{"compound": "paramontroseite VO2", "method": "r2SCAN", "conventional cell volume (12 atoms) [Å³]": 126.4, "volume per atom [Å³]": 10.53}
{"compound": "Fe1 Mn1 Ru4 V2", "space_group": "#139", "method": "r2SCAN", "unit cell volume [Å³]": 213.0, "number of formula units Z": 2}
{"compound": "Cu2 Ge1 Hg1 S4", "space_group": "#5", "method": "PBEsol", "cell volume [Å³]": 313.3, "number of atoms in the cell": 16}
{"compound": "fcc YH2", "method": "vdW-DF2", "cell volume V (12 atoms) [Å³]": 147.7}
{"compound": "Na2 P1 Rb1 S4", "space_group": "#121", "method": "PBEsol", "unit cell volume [Å³]": 406.3, "number of atoms in the cell": 16}
{"compound": "Ir1 Ru4", "space_group": "#166", "method": "PBEsol", "unit cell volume (hexagonal axes, 15 atoms) [Å³]": 202.6}
{"compound": "O6 Ta3 W1", "space_group": "#146", "method": "PET-MAD-S 1.6 (machine-learned potential)", "unit cell volume (hexagonal axes) [Å³]": 339.9, "number of atoms in the cell": 30}
{"compound": "beta-Ga2O3", "space_group": "C2/m", "method": "revPBE+D3(BJ)", "unit-cell volume (Z = 4) [Å³]": 217.7}